magnesium germanium arsenide (I-42d), O dopant on an As site, in the growth limit that most favours this defect; r2SCAN with HSE06 band edges; formation energy with Fermi level at valence band top (charge +1): 2.73 eV; formation energy with Fermi level at valence band top (charge 0): 2.75 eV; formation energy with Fermi level at valence band top (charge -1): 3.46 eV
InAlAs2 (R3m), In on Al's site, in the growth that favours it most; r2SCAN+rVV10 with HSE06 band edges (remark: Its formation energy is below zero at every Fermi level, so either the crystal takes up this defect in bulk, or a competing phase that would limit it isn't listed); formation energy with Fermi level at valence band top (charge 0): -0.12 eV
BaW$_2$TeO$_9$ (P2$_1$), O self-interstitial, in the growth limit that most favours this defect; r2SCAN with HSE06 band edges (remark: further charges may be stable); formation energy with Fermi level at valence band top (charge +2): 0.00 eV; formation energy with Fermi level at valence band top (charge +1): 0.97 eV; formation energy with Fermi level at valence band top (charge 0): 2.19 eV; formation energy with Fermi level at valence band top (charge -2): 7.57 eV
AgCuGa$_2$Se$_4$ (I-4), Mg dopant on a Cu site, in the growth limit that most favours this defect; r2SCAN with HSE06 band edges; formation energy with Fermi level at valence band top (charge +1): -0.52 eV; formation energy with Fermi level at valence band top (charge 0): 0.78 eV
SrMg$_2$As$_2$ (P-3m1), Sr self-interstitial, in the growth limit that most favours this defect; r2SCAN+rVV10 with HSE06 band edges (remark: further charges may be stable); formation energy with Fermi level at valence band top (charge +2): -0.28 eV; formation energy with Fermi level at valence band top (charge +1): 1.55 eV; formation energy with Fermi level at valence band top (charge 0): 3.47 eV
3R beta-copper(I) thiocyanate (R3m), N self-interstitial, chemical potential limit: equilibrium with host decomposition phases; r2SCAN with HSE06 band edges; formation energy with Fermi level at valence band top (charge +1): 2.96 eV; formation energy with Fermi level at valence band top (charge -2): 6.02 eV; formation energy with Fermi level at valence band top (charge -3): 8.33 eV
antifluorite potassium telluride, I dopant on a Te site, in the growth limit that most favours this defect; r2SCAN+rVV10 with HSE06 band edges; formation energy with Fermi level at valence band top (charge +1): -2.03 eV; formation energy with Fermi level at valence band top (charge 0): 0.82 eV
BaSb2O6 (P-31m), C on O's site, in the growth that favours it most; r2SCAN with HSE06 band edges (remark: further charges may be stable); formation energy with Fermi level at valence band top (charge +1): 2.87 eV; formation energy with Fermi level at valence band top (charge 0): 5.84 eV; formation energy with Fermi level at valence band top (charge -1): 9.87 eV
alpha-gallium germanium telluride, Ge vacancy, in the growth limit that most favours this defect; r2SCAN+rVV10 with HSE06 band edges; formation energy with Fermi level at valence band top (charge 0): 1.88 eV; formation energy with Fermi level at valence band top (charge -1): 1.91 eV; formation energy with Fermi level at valence band top (charge -2): 2.01 eV
bixbyite In2O3 (Ia-3), Ru on In's site, site 8a at 0 0 0, in the growth that favours it most; r2SCAN with HSE06 band edges (remark: further charges may be stable); formation energy with Fermi level at valence band top (charge +3): -2.82 eV; formation energy with Fermi level at valence band top (charge +2): -3.52 eV; formation energy with Fermi level at valence band top (charge +1): -1.87 eV
Sm$_2$O$_2$(CN$_2$) (P-3m1), Sm self-interstitial, in the growth limit that most favours this defect; r2SCAN with HSE06 band edges (remark: further charges may be stable); formation energy with Fermi level at valence band top (charge -3): 18.64 eV
La$_3$CuSiS$_7$ (P6$_3$), Si vacancy, in the growth limit that most favours this defect; r2SCAN with HSE06 band edges (remark: further charges may be stable); formation energy with Fermi level at valence band top (charge +2): 0.17 eV; formation energy with Fermi level at valence band top (charge +1): 1.28 eV; formation energy with Fermi level at valence band top (charge 0): 2.06 eV; formation energy with Fermi level at valence band top (charge -1): 3.77 eV; formation energy with Fermi level at valence band top (charge -2): 4.72 eV; formation energy with Fermi level at valence band top (charge -3): 7.08 eV
BaAs2 (Pc), Te on As's site, site 2a at 0.9 0.35 0.71, in the growth that favours it most; r2SCAN+rVV10 with HSE06 band edges; formation energy with Fermi level at valence band top (charge +1): 1.30 eV; formation energy with Fermi level at valence band top (charge 0): 1.88 eV; formation energy with Fermi level at valence band top (charge -1): 2.49 eV; formation energy with Fermi level at valence band top (charge -2): 3.58 eV; formation energy with Fermi level at valence band top (charge -3): 4.73 eV
Sr$_2$ZnP$_2$ (Ibam), C dopant on a P site, in the growth limit that most favours this defect; r2SCAN+rVV10 with HSE06 band edges; formation energy with Fermi level at valence band top (charge +2): 2.70 eV; formation energy with Fermi level at valence band top (charge +1): 3.10 eV; formation energy with Fermi level at valence band top (charge 0): 2.85 eV; formation energy with Fermi level at valence band top (charge -1): 3.65 eV
zinc arsenate (P2$_1$/c), Co dopant on a Zn site, Wyck. 2a, frac. coords. 0 0 0, most defect-favoring growth limit; r2SCAN with HSE06 band edges (remark: further charges may be stable); formation energy with Fermi level at valence band top (charge +1): -1.49 eV; formation energy with Fermi level at valence band top (charge -1): 5.36 eV
Ba$_2$Y$_2$O$_5$ (C2/m), Ho dopant on an Y site, in the growth limit that most favours this defect; r2SCAN with HSE06 band edges; formation energy with Fermi level at valence band top (charge 0): 0.13 eV
Li$_4$UO$_5$ (I4/m), H in an interstitial position, in the growth limit that most favours this defect; r2SCAN with HSE06 band edges; formation energy with Fermi level at valence band top (charge +1): -1.58 eV; formation energy with Fermi level at valence band top (charge 0): 1.04 eV
Mg$_3$HgS$_4$ (P-43m), Mg antisite on the Hg site, in the growth limit that most favours this defect; r2SCAN with HSE06 band edges; formation energy with Fermi level at valence band top (charge +2): 0.39 eV; formation energy with Fermi level at valence band top (charge 0): -0.04 eV
Cd2GeSiAs4 (I-4), In on Cd's site, site 2a at 0 0 0, in the growth that favours it most; r2SCAN+rVV10 with HSE06 band edges; formation energy with Fermi level at valence band top (charge +1): -0.24 eV; formation energy with Fermi level at valence band top (charge 0): 0.77 eV
Hg$_2$P$_2$O$_7$·2H$_2$O (P-1), Li dopant on a Hg site, 2i site, fractional coordinates 0.19, 0.23, 0.02, in equilibrium with the competing phases the host would decompose into; r2SCAN with HSE06 band edges (remark: further charges may be stable); formation energy with Fermi level at valence band top (charge 0): 1.44 eV; formation energy with Fermi level at valence band top (charge -1): 2.81 eV
Ca$_5$Ga$_2$As$_6$ (Pbam), Se dopant on an As site, 4h site at (0.16, 0.1, 0.5), under the most favorable growth conditions for the defect; r2SCAN with HSE06 band edges; formation energy with Fermi level at valence band top (charge +1): 0.59 eV; formation energy with Fermi level at valence band top (charge 0): 1.12 eV; formation energy with Fermi level at valence band top (charge -1): 1.64 eV
Ca$_3$AlP$_3$ (Pnma), P self-interstitial, in the growth limit that most favours this defect; r2SCAN with HSE06 band edges (remark: further charges may be stable); formation energy with Fermi level at valence band top (charge +3): 0.44 eV; formation energy with Fermi level at valence band top (charge +2): 0.70 eV; formation energy with Fermi level at valence band top (charge +1): 1.04 eV; formation energy with Fermi level at valence band top (charge 0): 1.86 eV; formation energy with Fermi level at valence band top (charge -1): 2.95 eV
BaPd(PO$_4$)$_2$ (C2/m), Pd self-interstitial, chemical potential limit: equilibrium with host decomposition phases; r2SCAN with HSE06 band edges (remark: further charges may be stable); formation energy with Fermi level at valence band top (charge +2): 0.16 eV; formation energy with Fermi level at valence band top (charge +1): 1.40 eV; formation energy with Fermi level at valence band top (charge 0): 3.62 eV
Zr5Ti7O24 (Pc), interstitial O, in the growth that favours it most; r2SCAN with HSE06 band edges; formation energy with Fermi level at valence band top (charge -2): 7.09 eV